Calculated properties

According to r²SCAN, Ca2Zn2Ge [C2/m] has a formation energy of -0.43 eV/atom.
At the r²SCAN level, TcCoO3 [No. 161] shows a formation energy of -1.46 eV/atom.
At the rVV10 level, SnWS2Te2 [P-6m2] shows a formation energy of -0.11 eV/atom.
According to rVV10, Pb2GeBr6 [R-3m] has a formation energy of -1.06 eV/atom.
According to r²SCAN, Ga2Ir2Y [No. 129] has a formation energy of -0.81 eV/atom.
At the BLYP level, Sn3HgCs2S8 [No. 19] (remark: it relaxed far from the starting structure) shows a formation energy of -0.61 eV/atom.
According to r²SCAN, AlDy2FrO5 [No. 167] has a formation energy of -3.22 eV/atom.
According to GGA-PBEsol, V6Hf2LaSr7O24 [No. 166] has a formation energy of -2.98 eV/atom.
At the GGA-PBEsol level, Ba2Y2Ag2S4TeSe [Amm2] shows a formation energy of -1.57 eV/atom.
At the r²SCAN level, Cs3OI [No. 194] shows a formation energy of -1.45 eV/atom.
According to rev-vdW-DF2, SnGe2C [No. 156] has a formation energy of 1.08 eV/atom.
According to r²SCAN, Zn2AuMg5 [No. 140] has a formation energy of -0.22 eV/atom.
At the r2SCAN+rVV10 level, TaTiN [No. 156] shows a formation energy of -1.32 eV/atom.
According to HSE, SrZn2Al2 [I4/mmm] (remark: doubtful: it includes the strain energy of another functional's geometry) has a formation energy of -0.27 eV/atom.
At the HSE level, ordered Zn0.25Hg0.75S0.75Te0.25 [No. 31] shows a formation energy of -0.39 eV/atom.
According to r²SCAN, Pu3AgLi4S8 [No. 166] has a formation energy of -1.58 eV/atom.
At the N12 level, ordered CrRuFeIn0.5Ga0.5 [No. 115] (1 + 1 superlattice) shows a formation energy of 0.04 eV/atom.
According to r²SCAN, BaPdSb2 [Cmcm] has a formation energy of -0.91 eV/atom.
At the optB86b-vdW level, InSc2Te [No. 160] (remark: doubtful: it includes the strain energy of another functional's geometry) shows a formation energy of -0.65 eV/atom.
According to r²SCAN, GaZn2Mg4 [No. 166] has a formation energy of -0.03 eV/atom.
According to r2SCAN+rVV10, C2H6Mg [No. 14] has a formation energy of -0.15 eV/atom.
At the vdW-DF2 level, MoCu3 [Fm-3m] (remark: doubtful: it includes the strain energy of another functional's geometry) shows a formation energy of 0.43 eV/atom.
At the r2SCAN+rVV10 level, C21H19N3O4 [No. 1] shows a formation energy of -0.17 eV/atom.
At the r2SCAN+U level, CuHg3O4 [P-4] shows a formation energy of -0.49 eV/atom.